With r2SCAN meta-GGA, we obtain for tetragonal SmMnSi [P4/nmm, #129] an average Bader charge of Sm of 1.26 e, an average Bader charge of Mn of 0.36 e and an average Bader charge of Si of -1.62 e. Calculations on trigonal Ir<sub>2</sub>Al<sub>2</sub>Si [P-3m1, #164] with r2SCAN meta-GGA yield an average Bader charge of Ir of -2.68 e, an average Bader charge of Al of 2.14 e and an average Bader charge of Si of 1.08 e. Calculations on tetragonal La<sub>4</sub>GeSb<sub>2</sub> [I-42d, #122] with r2SCAN+rVV10 yield an average Bader charge of La of 1.33 e, an average Bader charge of Ge of -1.91 e and an average Bader charge of Sb of -1.71 e. Calculations on monoclinic Eu<sub>2</sub>HoTaO<sub>6</sub> [P2<sub>1</sub>/c, #14] with r2SCAN meta-GGA yield an average Bader charge of Eu of 1.62 e, an average Bader charge of Ho of 2.14 e, an average Bader charge of Ta of 2.95 e and an average Bader charge of O of -1.39 e. With r2SCAN meta-GGA, we obtain for monoclinic RbTl<sub>2</sub>BiF<sub>6</sub> [P2<sub>1</sub>/c, #14] an average Bader charge of Rb of 0.91 e, an average Bader charge of Tl of 0.87 e, an average Bader charge of Bi of 2.21 e and an average Bader charge of F of -0.81 e. Calculations on tetragonal Mg<sub>2</sub>GaSn<sub>3</sub> [P4/mmm, #123] with r2SCAN meta-GGA yield an average Bader charge of Mg of 1.48 e, an average Bader charge of Ga of -0.18 e and an average Bader charge of Sn of -0.92 e. With r2SCAN meta-GGA, we obtain for Cs3(SeO4)F [I4/mcm] an average Bader charge of Cs of 0.90 e, an average Bader charge of Se of 2.91 e, an average Bader charge of O of -1.18 e and an average Bader charge of F of -0.89 e. With r2SCAN meta-GGA, we obtain for NaYbSe2 [R-3m] an average Bader charge of Na of 0.86 e, an average Bader charge of Yb of 1.77 e and an average Bader charge of Se of -1.32 e. With r2SCAN meta-GGA, we obtain for rhombohedral Na<sub>4</sub>Np<sub>3</sub>TiS<sub>8</sub> [R-3m, #166] an average Bader charge of Na of 0.87 e, an average Bader charge of Np of 1.87 e, an average Bader charge of Ti of 1.70 e and an average Bader charge of S of -1.34 e. Calculations on orthorhombic strontium pyrotantalate (Sr<sub>2</sub>Ta<sub>2</sub>O<sub>7</sub>) [Cmc2<sub>1</sub>, #36] with r2SCAN meta-GGA yield an average Bader charge of Sr of 1.66 e, an average Bader charge of Ta of 3.00 e and an average Bader charge of O of -1.33 e. With r2SCAN meta-GGA, we obtain for hexagonal TmPt<sub>2</sub>Sn [P6<sub>3</sub>/mmc, #194] an average Bader charge of Tm of 1.78 e, an average Bader charge of Pt of -1.22 e and an average Bader charge of Sn of 0.66 e. Calculations on tetragonal Ba<sub>2</sub>CaGa [P4/mmm, #123] with r2SCAN meta-GGA yield an average Bader charge of Ba of 0.92 e, an average Bader charge of Ca of -0.31 e and an average Bader charge of Ga of -1.53 e.